DFT results

DD-PBE0 predicts that a neutral O-site vacancy (site 11 of 11) in barium pentatitanate (P2$_1$/c, No. 14) (periodic cell with 68 atoms) has a computed widest gap near the Fermi level of 2.753 eV and a computed gap between filled and empty levels of 1.381 eV.

r2SCAN gives a Na-for-Ca substitution in a sheet of AtCaF (1 of 8 replaced) (remark: doubtful: the moment doesn't fit the electron count, so bands are partly filled on this k-mesh) a computed widest gap near the Fermi level of 3.721 eV and a computed gap between filled and empty levels of 0.000 eV.